Formula	Symmetry	System	Method	Result
TaHf₃C₄	Pm-3m, No. 221	-	MACE-MPA-0 (machine-learned potential)	min. optical phonon freq. at Γ (imag. as negative) 130.4 cm-1
Ba3BPO3	P63/mmc	-	DFT-PBEsol	min. optical phonon freq. at Γ (imag. as negative) 46.66 cm-1; directionally averaged lattice thermal conductivity κ_L at room temperature 1.579 W/(m·K); κ_L perpendicular to c at room temperature 1.691 W/(m·K)
B-type Y₂O₃	-	uniaxial strain ∥ [100]: +2.25%	DFT-PBEsol	min. optical phonon freq. at Γ (imag. as negative) 91.45 cm-1
RbZnGaBr6	P312	-	DFT-HSE06	min. optical phonon freq. at Γ (imag. as negative) 44.75 cm-1